DFT results

Calculations on an interstitial Li atom (Li<sub>i</sub>) in diamond cubic Si [Fd-3m, #227] with HSE06 yield a net magnetic moment of the defect with charge +1 of 0 μ_B.
With r2SCAN, we obtain for C on S's site next to F on S's site in 2H-MoS2 [P63/mmc] a minimum energy found with respect to the nearest pair for charge -1 and defect–defect distance 4.44 Å of 0.53 eV.
With r2SCAN, we obtain for tetragonal Zn<sub>2</sub>NCl [I-42d, #122] a convex hull distance ΔE<sub>hull</sub> of 14 meV/atom, a cohesive energy of 2.89 eV/atom and a density of 4.56 g/cm^3.
Calculations on KCuHfTe3 [P21/m] with r2SCAN+rVV10 yield a modulus of rigidity (G) of 16 GPa and an E of 41 GPa.